Calculated properties

glassy La2Hf2O7, oxygen vacancy, site average at E_F = E_v, μ from the O2 molecule; r²SCAN (remark: the same calculation in HSE06 failed its lab check; a learned potential made the glass); defect formation energy E_f in the +2 charge state: 0.19 eV; defect formation energy E_f in the +1 charge state: 3.17 eV; defect formation energy E_f in the 0 charge state: 6.51 eV; defect formation energy E_f in the -1 charge state: 10.29 eV; defect formation energy E_f in the -2 charge state: 14.31 eV
amorphous HfAl2O5, interstitial N, mean over sites, Fermi level at the valence band's top, against N2 molecules; HSE (remark: this method failed its lab check; a learned potential made the glass); defect formation energy E_f in the +1 charge state: 1.96 eV; defect formation energy E_f in the 0 charge state: 3.90 eV; defect formation energy E_f in the -1 charge state: 6.31 eV; defect formation energy E_f in the -2 charge state: 9.92 eV; defect formation energy E_f in the -3 charge state: 12.78 eV
glassy SnO2, oxygen vacancy, site average at E_F = E_v, μ from the O2 molecule; r²SCAN (remark: the same calculation in HSE06 failed its lab check; a learned potential made the glass; only 2 of 6 sites gave a value); defect formation energy E_f in the -2 charge state: 7.68 eV
glassy La2O3, carbon at an interstitial site, site-averaged, E_F at VBM, referenced to graphite; r²SCAN (remark: the same calculation in HSE06 failed its lab check; a learned potential made the glass); defect formation energy E_f in the +4 charge state: -6.28 eV; defect formation energy E_f in the +3 charge state: -3.40 eV; defect formation energy E_f in the +2 charge state: -1.97 eV; defect formation energy E_f in the +1 charge state: 0.93 eV; defect formation energy E_f in the 0 charge state: 3.65 eV; defect formation energy E_f in the -1 charge state: 6.18 eV
glassy ZrO2, phosphorus-on-oxygen substitution, averaged over sites, E_F = E_VBM, chemical potentials from black P and the O2 molecule; r²SCAN (remark: the same calculation in HSE06 failed its lab check; a learned potential made the glass); defect formation energy E_f in the +1 charge state: 4.62 eV; defect formation energy E_f in the 0 charge state: 7.71 eV; defect formation energy E_f in the -1 charge state: 9.89 eV
rhombohedral AlLaO3, neutral oxygen vacancy, q=0; RPA+ on r2SCAN's orbitals (remark: this method missed its lab check); defect formation energy (reference: ½ O2, isolated molecule): 6.89 eV
glassy Al2O3, hydrogen at an interstitial site, site average at E_F = E_v, μ from the H2 molecule; HSE (remark: this method failed its lab check; a learned potential made the glass); defect formation energy E_f in the +1 charge state: -3.11 eV; defect formation energy E_f in the 0 charge state: 2.39 eV; defect formation energy E_f in the -1 charge state: 4.64 eV
amorphous Ta2O5, Pd on Ta's site, mean over sites, Fermi level at the valence band's top, against fcc Pd and bcc Ta; r²SCAN (remark: the same calculation in HSE06 failed its lab check; a learned potential made the glass); defect formation energy E_f in the 0 charge state: 11.27 eV; defect formation energy E_f in the -1 charge state: 12.01 eV; defect formation energy E_f in the -2 charge state: 13.50 eV; defect formation energy E_f in the -3 charge state: 15.31 eV; defect formation energy E_f in the -4 charge state: 18.70 eV